Computed values

hexagonal SrCuP(0001) surface (space group P63/mmc, hexagonal) (outermost layer half a plane of Sr, subsurface CuP) was studied in r2SCAN meta-GGA, where its isotropic surface stress f (tensile positive) equals 0.8 N/m. Within r²SCAN+U+rVV10, monoclinic CsTi2Cl7(100) surface (space group P21/m, monoclinic) (outermost layer Cs, subsurface Cl) is found to have an isotropic surface stress f (tensile positive) of 0.0 N/m.